DFT results

compound; symmetry; method; result
Sr5Al2Bi6; Pbam; r2SCAN+rVV10; "mean Bader basin volume (Sr) 21.2 Å³; mean Bader basin volume (Al) 16.2 Å³; mean Bader basin volume (Bi) 51.4 Å³"
PuSnBr5; No. 11; r2SCAN+rVV10; "mean Bader basin volume (Pu) 21.0 Å³; mean Bader basin volume (Sn) 23.5 Å³; mean Bader basin volume (Br) 35.3 Å³"
Sr2EuCu2NbO8; No. 140; r2SCAN+U; "mean Bader basin volume (Sr) 16.2 Å³; mean Bader basin volume (Eu) 14.2 Å³; mean Bader basin volume (Cu) 9.5 Å³; mean Bader basin volume (Nb) 8.8 Å³; mean Bader basin volume (O) 12.5 Å³"
CuAu5Si; No. 123; r2SCAN meta-GGA; "mean Bader basin volume (Cu) 11.8 Å³; mean Bader basin volume (Au) 19.1 Å³; mean Bader basin volume (Si) 10.3 Å³"